Al$_{3}$InN$_{4}$ (#221) / GGA-PBEsol / volume of the conventional unit cell 76.74 Å³ / number of formula units Z 1
Ba2SrIn2AsP3 (Cm) / r²SCAN / volume of the conventional unit cell (18 atoms) 519.4 Å³
YbBr$_{2}$ (#58) / r2SCAN+rVV10 / volume of the conventional unit cell (6 atoms) 190.4 Å³ / volume per atom 31.74 Å³
TlInCdGeS$_{4}$ (#23) / r²SCAN / volume of the conventional unit cell 399.0 Å³ / number of atoms in the cell 16